tetragonal MgPd<sub>4</sub>Pt<sub>4</sub> intermetallic (space group #139) was studied in r²SCAN, where its absorptive part of the interband relative permittivity at 0.5 eV equals 134, its absorptive part of the interband relative permittivity at 0.75 eV equals 82, its absorptive part of the interband relative permittivity at 1 eV equals 59, its absorptive part of the interband relative permittivity at 1.25 eV equals 39, its absorptive part of the interband relative permittivity at 1.5 eV equals 28 and its absorptive part of the interband relative permittivity at 2 eV equals 16.
Within HSE, CaBeAsH (space group R-3m) is found to have a calculated energy gap of 1.41 eV.
Within r²SCAN+U, CuMnF6 (space group R-3) is found to have a m*<sub>DOS</sub> (electrons) of 5.1 m₀, an effective density of states at the conduction band edge at 300 K of 2.9e+20 cm^-3, a CB1–CB2 separation within the CBM spin channel of 0.01 eV, a hole effective mass m<sub>p</sub>* of 2.1 m₀, a density of states effective mass of holes of 4.1 m₀ and a N<sub>V</sub> (300 K) of 2.1e+20 cm^-3.
trigonal zinc manganese oxide (ZnMn<sub>2</sub>O<sub>6</sub>) (space group #162) was studied in r²SCAN+U, where its per-axis rms displacement of Zn atoms from equilibrium at 298 K equals 0.085 Å, its per-axis rms displacement of Mn atoms from equilibrium at 298 K equals 0.072 Å and its per-axis rms displacement of O atoms from equilibrium at 298 K equals 0.085 Å.
Within HSE, Sr3Sc4O9 (space group R3) is found to have a calculated energy gap of 5.40 eV.
orthorhombic CuSbSe (space group #62) was studied in r²SCAN, where its N(E<sub>F</sub>) including spin-orbit coupling equals 0.03 per eV per atom.
Within r²SCAN, monoclinic KClO<sub>3</sub> (space group #11) is found to have a potassium electric field gradient (V<sub>zz</sub>) of -1.00 ×10²¹ V/m², a η<sub>Q</sub>(K) of 0.58, a modulus of the potassium nuclear quadrupole coupling e²Qq/h of 1.45 MHz, a highest zero-field quadrupole resonance frequency of the K nuclei of 0.765 MHz, a chlorine electric field gradient (V<sub>zz</sub>) of -28.1 ×10²¹ V/m² and a η<sub>Q</sub>(Cl) of 0.01.
rhombohedral ordered Mg<sub>0.5</sub>Hg<sub>0.5</sub>Te (space group #160) was studied in AMSET without the carriers' screening of phonons (r²SCAN's bands fitted to HSE06's, with spin-orbit coupling), where its polar optical phonon (POP) fraction of intrinsic hole scattering at 600 K equals 95 %, its p-type power factor anisotropy at 600 K (AMSET, best-axis peak over worst-axis value at the same doping) equals 2.0, its (S²σ)_max for hole doping along the highest-PF axis (AMSET, T = 600 K) equals 10.1 μW/(cm K²), its AMSET electrical conductivity at 600 K for a hole concentration of 10¹⁹ cm⁻³ equals 31 S/cm and its AMSET carrier mobility at a p-type doping level of 10¹⁹ cm⁻³ and T = 600 K equals 19 cm²/(V s).
BaCaZn2 (space group P4/mmm) was studied in r²SCAN, where its first-neighbor distance r(Zn–Zn) equals 3.00 Å, its nearest-neighbour Ca–Zn distance equals 3.14 Å and its nearest-neighbour Ba–Zn distance equals 3.59 Å.
Within r²SCAN, Sc3PdO (space group I4/mcm) is found to have a Sc 3d PDOS at E<sub>F</sub> (states/eV/Sc atom) of 1.08, a Pd 4d PDOS at E<sub>F</sub> (states/eV/Pd atom) of 0.17 and an O 2p PDOS at E<sub>F</sub> (states/eV/O atom) of 0.031.
Within r²SCAN, hexagonal tungsten molybdenum selenide (W<sub>2</sub>MoSe<sub>6</sub>) (space group #187) is found to have a NLO coefficient d<sub>powder</sub> of 9.29 pm/V, a d<sub>max</sub> for E(2ω) ∥ E(ω) of 13.5 pm/V and a Miller's rule coefficient Δ of 0.008 pm/V.
Within HSE, neutral antisite Ti on the Ga sublattice (TiGa) (next to 1 Hf and 8 Ti) in orthorhombic ordered Hf<sub>0.5</sub>Ti<sub>1.5</sub>Ga (space group #26) (24-atom cell, μ<sub>i</sub> = μ<sub>i</sub>(pure element)) (remark: doubtful: it includes the strain energy of another functional's geometry) is found to have an energy of formation of 2.10 eV.
monoclinic yttrium palladium sulfide (Y<sub>5</sub>PdS<sub>4</sub>) (space group #12) was studied in r²SCAN, where its enthalpy of formation equals -1.97 eV per atom.
Within HSE, tetragonal barium lanthanum copper germanide (BaLaCu<sub>2</sub>Ge<sub>2</sub>) (space group #99) is found to have a lowest zone-center optical phonon frequency (negative if imaginary) of 67.12 cm⁻¹.
monoclinic lanthanum oxide (LaO<sub>2</sub>) (space group #12) was studied in r²SCAN, where its lowest zone-center optical phonon frequency (negative if imaginary) equals 101.2 cm⁻¹, its orientation-averaged phonon thermal conductivity at 300 K equals 8.813 W/(m·K) and its orientation-averaged phonon thermal conductivity at 300 K for isotopically pure material equals 8.815 W/(m·K).
I23 Bi12SiO20(110) on P42/n Ag4SiO4(111) was studied in r²SCAN+rVV10 with HSE06 band edges, where its valence band offset (film relative to the substrate) equals -0.678 eV and its conduction band offset (film relative to the substrate) equals 0.894 eV.
Within MACE-MPA-0 (machine-learned potential), PtCoO2 (space group R-3m) (-1% uniaxial strain along [1-100]) is found to have an average volume per atom of 10.8 Å³ per atom.
Within r²SCAN, Hf2CoAl3 (space group P63/mmc) is found to have an absorptive part of the interband relative permittivity at 3 eV of 15 and an absorptive part of the interband relative permittivity at 5 eV of 9.0.
Within GGA-PBEsol, monoclinic scandium tungsten nitride (ScWN<sub>3</sub>) (space group #6) is found to have an average Sc-site bond length (6 nearest neighbors) of 2.192 Å.
In experiments on Y2S3 (P21/m), the band gap is 2.58 eV (monoclinic). δ-Y<sub>2</sub>S<sub>3</sub> (based on the r2SCAN crystal structure) was studied in r²SCAN's gap plus its shift to 300 K, by r²SCAN's harmonic phonons, and in part a learned potential's expansion of a structure that it relaxed and DFT didn't, where its calculated energy gap equals 1.66 eV.
tetragonal palladium platinum antimonide (PdPt<sub>4</sub>Sb<sub>2</sub>) (space group #140) was studied in r²SCAN+rVV10, where its enthalpy of formation equals -0.06 eV per atom.
Within r²SCAN, monoclinic palladium tin silicide (Pd<sub>8</sub>SnSi<sub>2</sub>) (space group #12) is found to have a tin electric field gradient (V<sub>zz</sub>) of -12.0 ×10²¹ V/m², a η<sub>Q</sub>(Sn) of 0.56, a silicon electric field gradient (V<sub>zz</sub>) of -1.01 ×10²¹ V/m² and a η<sub>Q</sub>(Si) of 0.17.
Within HSE, the (1 0 0) facet of tetragonal Ba<sub>2</sub>CrO<sub>3</sub>F (space group #129) (9.8 Å thick film) is found to have an average nearest-neighbour interatomic distance of 2.191 Å, a slab thickness between the outermost nuclei of 8.055 Å and a min. internuclear distance of 1.812 Å.
monoclinic lanthanum tungsten nitride (LaWN<sub>3</sub>) (space group #15) was studied in r²SCAN shifted to the HSE06 gap, where its index of refraction at 27° to the a-axis for a wavelength of 589 nm equals 2.60, its n (E ∥ b, λ = 589 nm) equals 2.66 and its n at 589 nm along the indicatrix axis 45° from the crystallographic c axis equals 2.84.
Within GGA-PBEsol, tetragonal Y<sub>3</sub>Ru<sub>2</sub>Au intermetallic (space group #123) (under uniaxial strain of +3% in the [100] direction, other dimensions fixed) is found to have a lowest zone-center optical phonon frequency (negative if imaginary) of 54.92 cm⁻¹.
Within r²SCAN, tetragonal CoRhIr<sub>2</sub> intermetallic (space group #139) is found to have a magnitude of the spin contribution to the cobalt magnetic moment in the presence of SOC of 2.10 μ_B, a magnitude of the spin contribution to the iridium magnetic moment in the presence of SOC of 0.30 μ_B and a net spin magnetic moment including spin–orbit interaction of 2.64 μB per formula unit.
Within r²SCAN, orthorhombic copper oxide (Cu<sub>2</sub>O<sub>3</sub>) (space group #43) (at T = 600 K) is found to have a cubic anharmonic force as a percentage of the harmonic force at classical thermal displacements of 22, a percentage contribution of four-phonon processes to the scattering of heat-carrying phonons of 9 and an off-diagonal contribution to lattice thermal conductivity in percent of 4.
The (1 1 0) facet of orthorhombic ZrFeCo intermetallic (space group #74) was studied in r²SCAN, where its workfunction equals 3.79 eV.
Within r²SCAN, hexagonal Sc<sub>3</sub>NiIr<sub>2</sub>Sn<sub>3</sub> intermetallic (space group #189) is found to have a bulk modulus B of 136 GPa.
tetragonal cesium potassium rhenium oxide (CsK<sub>2</sub>ReO<sub>4</sub>) (space group #82) was studied in HSE, where its calculated minimum direct energy gap equals 3.43 eV, its calculated band gap in the presence of spin-orbit coupling equals 3.34 eV and its calculated min. direct gap (incl. SOC) equals 3.43 eV.
Ca2In5Ga (space group I4/mmm) was studied in r²SCAN, where its spectral width of the indefinite-permittivity range equals 0.00 eV and its mean imaginary part of the interband dielectric function from 800 to 2500 nm equals 48.
monoclinic NaCuMnGeO<sub>4</sub> (space group #13) was studied in r²SCAN+U, where its bulk modulus B equals 128 GPa.